With PBEsol, we obtain for trigonal CsSrBiBr6 in P312 a unit cell volume of 393.2 Å³, a number of formula units Z of 1 and a volume per atom of 43.68 Å³. Calculations on tetragonal W2MoNi in P4/mmm with revTPSS yield a volume of the unit cell (4 atoms) of 56.88 Å³.